Computed values

Calculations on Sr₂PbWO₆ [P2₁/c] with r2SCAN meta-GGA yield a cell volume (Z = 2) of 299.4 Å³.

With rVV10, we obtain for Bi₃AsSe₃Te₃ [R3m] a unit cell volume (hexagonal axes) of 938.4 Å³, a number of atoms in the cell of 30 and a volume per atom of 31.28 Å³.